DFT results

RPBE predicts that a (0001) slab of BiMgLi$_7$ (P3m1) (remark: on the second side of (0001), next to Li and Mg) has a RPBE activation energy for N$_2$* dissociation of 0.47 eV and a RPBE dissociative adsorption energy of N$_2$ (adjacent fragments) of -1.43 eV.